DFT results

DFT-r2SCAN gives Zr2CoPt3Si4 in P-4m2 an energy above the ground-state hull of 26 meV per atom, a cohesive energy per atom of 6.13 eV per atom, a N(EF) of 0.15 per eV per atom, an unenhanced Sommerfeld coefficient γ of 3.5 mJ/(mol K²), a crystal density of 10.05 g/cm³ and a formation energy with SOC of -0.946 eV per atom.
DFT-r2SCAN gives Zr3Al2 in P42/mnm an entropy of lattice vibrations at 50 K of 13.5 J/(mol K), an entropy of lattice vibrations at 100 K of 48.0 J/(mol K), an entropy of lattice vibrations at 200 K of 110.0 J/(mol K), an entropy of lattice vibrations at 298 K of 153.5 J/(mol K), an entropy of lattice vibrations at 600 K of 237.0 J/(mol K) and an entropy of lattice vibrations at 1000 K of 300.0 J/(mol K).